Simulation summary

| crystal | symmetry | system | method | longitudinal elastic modulus (AMSET input) [GPa] |
|---|---|---|---|---|
| gallium aluminum telluride GaAlTe3 | Cc | - | strained cells' stresses (r2SCAN+rVV10) | 57 |
| thallium indium sulfide TlIn3S3 | Pnnm | temperature: 600, bands: hse06, carriers: holes, doping: 19 | strained cells' stresses (r2SCAN+rVV10) | 64 |